Simulation summary

La6Sc2SO (space group Fm-3m)
functional: HSE06 hybrid DFT
volume of the unit cell: 1226 Å³
number of formula units Z: 4

monoclinic AlB₂AsPSb (space group Cm, no. 8)
functional: HSE06 hybrid DFT
volume of the unit cell: 416.8 Å³
number of atoms in the cell: 24

B4C (space group Cm)
functional: r2SCAN meta-GGA
volume of the unit cell: 216.3 Å³
number of formula units Z: 6
volume per atom: 7.210 Å³

diaspore (HAlO₂)
functional: DFT (PBE)
volume of the unit cell (Z = 4): 119.9 Å³

monoclinic Li₃Al₂GaS₆ (space group Cm, no. 8)
functional: DFT-LDA
volume of the unit cell (24 atoms): 403.8 Å³
volume per atom: 16.82 Å³

zinc-blende GaAs (space group F-43m)
functional: DFT (PBEsol)
volume of the unit cell: 181.5 Å³
number of atoms in the cell: 8
volume per atom: 22.69 Å³

tetragonal LaPdGa₃ (space group I4mm, no. 107)
functional: DFT (PBEsol)
volume of the unit cell: 195.4 Å³
number of formula units Z: 2

monoclinic HfPt₂NiSi₄ (space group Pm, no. 6)
functional: r2SCAN meta-GGA
volume of the unit cell: 123.0 Å³
number of formula units Z: 1

pyrite-type stannic oxide (space group Pa3̄, no. 205)
functional: DFT-LDA
volume of the unit cell: 129.3 Å³
number of formula units Z: 4

tetragonal ThIrSn₃ (space group I4mm, no. 107)
functional: r²SCAN+rVV10
volume of the unit cell: 245.0 Å³
number of formula units Z: 2

HgIn4Sb4Se (space group Cm)
functional: PET-OMat-S (machine-learned potential)
remark: doubtful
volume of the unit cell: 711.2 Å³
number of atoms in the cell: 20

hexagonal Zr₅RuSb₃ (space group P6₃/mcm, no. 193)
functional: r2SCAN meta-GGA
volume of the unit cell (Z = 2): 383.8 Å³
volume per atom: 21.32 Å³

Ta3MoTc3 (space group Cmmm)
functional: r2SCAN meta-GGA
volume of the unit cell (28 atoms): 445.2 Å³

orthorhombic sodium uranate(V) (space group Pnma, no. 62)
functional: r2SCAN meta-GGA
volume of the unit cell: 281.6 Å³
number of atoms in the cell: 20

orthorhombic Ru₃PtAl₄ (space group Pmmm, no. 47)
functional: DFT (PBEsol)
volume of the unit cell (8 atoms): 106.8 Å³

tetragonal BaEuH₂I₂ (space group P4mm, no. 99)
functional: r²SCAN+rVV10
volume of the unit cell: 157.1 Å³
number of atoms in the cell: 6

InGaAl4As6 (space group P3m1)
functional: DFT (PBEsol)
volume of the unit cell: 283.7 Å³
number of atoms in the cell: 12

orthorhombic Na₂PtS₂ (space group Cmc2₁, no. 36)
functional: DFT (PBE)
volume of the unit cell: 413.2 Å³
number of formula units Z: 4

tetragonal KNa₂CuO₂ (space group I4mm, no. 107)
functional: r²SCAN+rVV10
volume of the unit cell (12 atoms): 198.0 Å³
volume per atom: 16.50 Å³

C10H14CoN4O8 (space group P-1)
functional: r²SCAN+rVV10
volume of the unit cell (Z = 1): 331.1 Å³

BeHgZn2S4 (space group I-42m)
functional: PET-OMat-S (machine-learned potential)
volume of the unit cell (16 atoms): 318.5 Å³

rhombohedral Lu₂ZnTiO₆ (space group R3̄, no. 148)
functional: DFT-LDA
volume of the unit cell (hexagonal axes, 30 atoms): 335.1 Å³

triclinic K₃Cu₃MnF₁₂ (space group P1̄, no. 2)
functional: r2SCAN meta-GGA
volume of the unit cell: 519.8 Å³
number of atoms in the cell: 38

monoclinic FeO(OH)·H₂O (space group P2₁, no. 4)
functional: r²SCAN+U+rVV10
volume of the unit cell (Z = 2): 103.0 Å³